NaLiSe (P4/nmm, No. 129) / GGA-PBEsol / density 3.057 g/cm³ / mean distance to the nearest neighbour 2.687 Å / lattice constant a 4.172 Å / lattice constant c 6.796 Å / mean distance from the Na site to its 9 nearest neighbours 3.097 Å
Fe3Cr3W8N16 (P-3m1) / r²SCAN / density 11.14 g/cm³ / energy above competing phases 23 meV/atom / cohesive energy 6.03 eV/atom / states at Fermi level 0.15 per eV per atom
iron monoantimonide (Pbcm, No. 57) / r²SCAN / density 7.98 g/cm³ / cohesive energy 3.52 eV/atom / states at Fermi level 0.508 per eV per atom; vs experimental value: FeSb (hexagonal, P63/mmc): density = 8.05 g/cm³ (X-ray diffraction)
Na<sub>4</sub>Ge<sub>2</sub>Se<sub>5</sub> (P-1, No. 2) / r2SCAN+rVV10 / density 3.88 g/cm³ / energy above competing phases -33 meV/atom / cohesive energy 3.33 eV/atom; vs experimental value: Na4Ge2Se5 (monoclinic): density = 3.75 g/cm³ (directly measured density)